First-principles data

Q: What does DFT-r2SCAN give for AgCuO$_{2}$ (P6$_{3}$/mmc)?
A: The convex hull distance ΔE$_{hull}$ is 0.0 meV/atom, the E$_{coh}$ per atom is 3.62 eV atom⁻¹ and the mass density is 7.22 g cm⁻³.